Calculated properties

r2SCAN run on Pd4PtCu3 intermetallic (Pmma, no. 51) finished: unit cell volume = 221.0 Å³, number of formula units Z = 2
HSE06+D3 run on dolomite (CaMg(CO3)2) finished: unit cell volume (hexagonal axes) = 314.4 Å³, number of formula units Z = 3, volume per atom = 10.48 Å³
vdW-DF-cx run on RhCu2 intermetallic (P-3m1, no. 164) finished: unit cell volume = 37.11 Å³, number of formula units Z = 1
PBE run on D022 TiAl3 (I4/mmm) finished: unit cell volume = 127.5 Å³, number of atoms in the cell = 8
r2SCAN run on BaNiSn2Sb (I4mm) finished: unit cell volume (10 atoms) = 259.2 Å³, volume per atom = 25.92 Å³
r²SCAN+D3(BJ) run on As1 I2 P1 Te2 (Pm, no. 6) finished: unit cell volume (6 atoms) = 185.2 Å³, volume per atom = 30.87 Å³
r²SCAN+rVV10 run on Sc2GeSe (I41/amd) finished: unit cell volume (Z = 4) = 328.6 Å³
PET-MAD-S 1.6 (machine-learned potential) run on Ta3NbC4 (Pmm2) finished: unit cell volume = 92.82 Å³, number of formula units Z = 1